- Hf1 S7 Se1 Sn3 [No. 160], biaxially strained by -0.8% in the (0001) plane: M06-2X calculated energy band gap 3.97 eV
- Zr2CoNi3Si4 [P-4m2]: r2SCAN DOS at the Fermi level 0.30 per eV per atom
- L12 CrPt$_3$: PBE spin moment per Cr atom 2.74 Bohr magnetons [experimental value: ordered moment 2.22 μB (for Cr, 300 K, ordered alloy)]
- Y2Co2Ag [P4/mbm]: r2SCAN J$_s$ 0.22 T, electron spin polarisation at ε$_F$ -25 %
- TlIn2PuI6 [R3]: r2SCAN+rVV10 E$_{form}$ -0.86 eV per atom
- TlInCl6 [C2], -3.6% biaxial strain in the (001) plane: M05 calculated E$_g$ (direct) 5.070 eV
- GST-124 [No. 55]: r2SCAN+rVV10 rms vibrational amplitude of Ge in the a direction at 298 K 0.138 angstrom, root mean square displacement (RMSD) of Ge along the crystallographic b axis at 298 K 0.148 angstrom, Ge c-axis RMS displacement at 298 K 0.138 angstrom, rms vibrational amplitude of Sb in the a direction at 298 K 0.161 angstrom, root mean square displacement (RMSD) of Sb along the crystallographic b axis at 298 K 0.169 angstrom, Sb c-axis RMS displacement at 298 K 0.142 angstrom
- Sc6CO5 [C2/m]: r2SCAN plasma frequency ω$_p$ 5.08 eV, square root of the mean-square Fermi velocity 6.06 ×10⁵ m/s, bulk resistivity × electron mean free path 12.0 ×10⁻¹⁶ Ω m², minimum plasma frequency 4.92 eV, largest principal value of ω$_p$ 5.22 eV, electrical resistivity times electron mean free path (ρ·λ) for transport along the best axis 11.6 ×10⁻¹⁶ Ω m²